{"formula": "CdLiCsS2", "sg": "P3m1, #156", "xc": "PBEsol", "static refractive index n(0) averaged over directions": 2.204}
{"formula": "PtCoSr3O6", "sg": "C2/c, #15", "xc": "HSE06", "magnitude of the largest Co magnetic moment within atomic spheres [Bohr magnetons]": 2.63}
{"formula": "YPdB4", "sg": "I4/mmm", "xc": "r2SCAN", "shear modulus [GPa]": 116, "Young's modulus [GPa]": 290, "Poisson's ratio ν": 0.25, "density [g cm⁻³]": 6.00, "bulk modulus [GPa]": 191, "universal anisotropic index": 0.33}
{"formula": "InSiSe", "sg": "R-3m, #166", "xc": "r2SCAN+rVV10", "E_f [eV atom⁻¹]": -0.40}
{"formula": "Ga3CrY3Ge2", "sg": "P-62m, #189", "xc": "r2SCAN", "electric field gradient (EFG) Vzz at gallium nuclei [×10²¹ V/m²]": -9.27, "EFG asymmetry parameter η at the Ga site": 0.21, "unsigned quadrupole coupling constant (QCC) of Ga [MHz]": 38.3, "highest nuclear quadrupole resonance frequency of gallium [MHz]": 19.3, "electric field gradient (EFG) Vzz at germanium nuclei [×10²¹ V/m²]": -10.7, "EFG asymmetry parameter η at the Ge site": 0.00}
{"formula": "Sc3Zr2Cu3", "sg": "Immm", "xc": "r2SCAN", "real part of the dielectric function at 633 nm": -3.8, "ε″(633 nm)": 17}
{"formula": "Sn2Au9Ba3", "sg": "Immm, #71", "xc": "r2SCAN", "L*": 83, "a*": -1, "b* (CIELAB color)": 7, "CIELAB chroma": 8}
{"formula": "Ba2Zn5Ge", "sg": "Cmcm", "xc": "r2SCAN", "interband part of Im ε(ω) at a photon energy of 3 eV": 13, "interband part of Im ε(ω) at a photon energy of 5 eV": 4.8}
{"formula": "AlZnZr2", "sg": "Cmmm, #65", "xc": "r2SCAN", "maximum ρλ over the transport axes [×10⁻¹⁶ Ω m²]": 24.7}
{"formula": "Ge4Se3S", "sg": "Pmn21, #31", "xc": "r2SCAN + spin-orbit coupling", "remark": "The undoped crystal's own electrons and holes change the coefficient by 10 μV/K or more up to 10¹⁸ per cm³ at 900 K, and the second set's often at heavier doping and lower temperature too. Those values hang on the gap, and on giving electrons and holes the same relaxation time. r2SCAN usually makes a gap too narrow. HSE06 gives these bands a gap of 1.11 eV", "S_undoped(600 K) with DOS scattering [μV/K]": -57, "S_undoped(900 K) with DOS scattering [μV/K]": 9}
{"formula": "GaRh3Y3", "sg": "Cmcm, #63", "xc": "r2SCAN", "average Bader charge of Y [e]": 1.61, "average Bader charge of Rh [e]": -1.60, "average Bader charge of Ga [e]": -0.04}
{"formula": "AlRh6V", "sg": "P4/mmm, #123", "xc": "r2SCAN", "unsigned quadrupole coupling constant (QCC) of Al [MHz]": 0.949, "highest nuclear quadrupole resonance frequency of aluminum [MHz]": 0.285}
{"formula": "Mg2In2S5", "sg": "P-3m1", "xc": "DD-r2SCANH with spin-orbit coupling", "calculated band gap [eV]": 2.74}
{"formula": "Tl2CuInF6", "sg": "Fm-3m", "xc": "r2SCAN", "atomic volume [Å³ per atom]": 15.7}
{"formula": "Ta2Se", "sg": "C2/m, #12", "xc": "r2SCAN", "magnetic moment per atom [μ_B/atom]": 0.00}
{"formula": "Co3Ge4", "sg": "C2/m, #12", "case": "(20-1) surface plane, Ge termination above Ge and Co", "xc": "r2SCAN", "WF [eV]": 4.48}
{"formula": "Sn3Ca4GeN8", "sg": "R-3m, #166", "xc": "HSE06", "calculated band gap with SOC [eV]": 2.56}
{"formula": "PdSnTe", "sg": "F-43m", "xc": "HSE06", "calculated band gap [eV]": 0.00}
{"formula": "W2Nb3", "sg": "Fmmm, #69", "xc": "SG4", "electronic density of states near the Fermi level (within about 0.4 eV) [states/eV per atom]": 0.873}
{"formula": "Ag5SbS4", "sg": "Cmc21", "case": "Ag vacancy, site 8b at 0.19 0.06 0.35", "xc": "HSE06", "acceptor level (0/-) above Ev [eV]": 0.04, "acceptor level (0/-) below Ec [eV]": 1.52}
{"formula": "Sn4Ge3Pb2Si", "sg": "R3m", "xc": "rev-vdW-DF2", "atomic volume [Å³ per atom]": 32.8}
{"formula": "Au5Pt3", "sg": "Cmmm, #65", "xc": "r2SCAN", "free-carrier plasma energy without interband screening [eV]": 6.47, "smallest eigenvalue of the unscreened plasma frequency tensor [eV]": 6.19, "plasmonic figure of merit −ε′/ε″ at 633 nm": 0.50, "solar absorptance of an opaque sample [%]": 32, "daylight transmittance of a 10 nm film [%]": 27, "hyperbolic bandwidth [eV]": 0.00}
{"formula": "WMo3Cu2Al10", "sg": "Cmmm", "case": "neutral Cu vacancy, 32-atom cell", "xc": "PBEsol", "electronic density of states near the Fermi level (within about 0.4 eV) [states/eV per atom]": 0.201}
{"formula": "MgCaO2", "sg": "Pmmn, #59", "xc": "r2SCAN", "magnetic moment per atom [μ_B/atom]": 0.00}
{"formula": "FeGeSi30", "sg": "P1, #1", "xc": "G0W0 from r2SCAN", "onset energy of fast electron-initiated impact ionization (G0W0) [eV]": 4.06, "calculated G0W0 quasiparticle gap used in the ionisation rate calculation [eV]": 1.08, "G0W0 onset energy for rapid impact ionization by hot holes [eV]": 3.1, "hot-electron lifetime 15 eV above the conduction band edge (G0W0) [fs]": 0.44}
{"formula": "BiSc2Ba3O9", "sg": "P-3m1, #164", "case": "substitutional strontium impurity at the barium site (site 2 of 2), 1 of 6 replaced", "xc": "mBEEF", "electronic density of states near the Fermi level (within about 0.4 eV) [states/eV per atom]": 0.614}
{"formula": "BiTeSe", "sg": "C2/m, #12", "xc": "r2SCAN + spin-orbit coupling", "spin-splitting energy ΔE (VB) [meV]": 0.00, "valence-band spin-splitting coefficient α [eV Å]": 0.00, "conduction band spin-splitting energy [meV]": 0.00, "spin-splitting parameter α of the conduction band [eV Å]": 0.00}
{"formula": "RuMgO4", "sg": "Pnc2, #30", "xc": "r2SCAN", "magnetic moment per atom [μ_B/atom]": 0.00}
{"formula": "ZnCdO2", "sg": "P-4m2, #115", "xc": "r2SCAN", "energy above hull (E_hull) [meV/atom]": 74, "crystal binding energy relative to isolated atoms [eV atom⁻¹]": 3.43, "density [g cm⁻³]": 6.28}
{"formula": "BaAs", "sg": "P-62m, #189", "xc": "PBEsol", "Voigt–Reuss–Hill shear modulus [GPa]": 16.93, "E_Hill [GPa]": 44.14, "elastic modulus C11 [GPa]": 57.33, "elastic modulus C12 [GPa]": 29.99, "elastic modulus C13 [GPa]": 27.16}
{"formula": "TmAgRbCl5", "sg": "C2/c, #15", "xc": "r2SCAN+rVV10", "remark": "4f levels left out", "energy above hull (E_hull) [meV/atom]": 44, "density [g cm⁻³]": 3.86}
{"formula": "BaCo2P2O8", "sg": "P-3, #147", "xc": "r2SCAN+U", "C11 [GPa]": 111, "C12 [GPa]": 69.5, "C13 [GPa]": 60.1, "C33 [GPa]": 105, "C44 [GPa]": 22.5, "C14 [GPa]": 7.5}